r²SCAN predicts that tetragonal ScCoFeGe<sub>2</sub> (space group I-4m2, tetragonal) has a unit cell volume of 146.6 Å³ and a number of atoms in the cell of 10.
PET-MAD-S 1.6 (machine-learned potential) gives monoclinic Y<sub>3</sub>Te<sub>2</sub>S<sub>2</sub> (space group C2/m, monoclinic) a unit cell volume of 422.1 Å³ and a number of atoms in the cell of 14.